Li3FeN2 in Ibam
functional: DFT (r2SCAN)
energy above competing phases: 7 meV/atom

tetragonal Nb-Ni-Bi compound Nb4NiBi2 in I4/mcm, tetragonal
functional: DFT (r2SCAN)
remark: with spin-orbit coupling
energy above competing phases: 40 meV/atom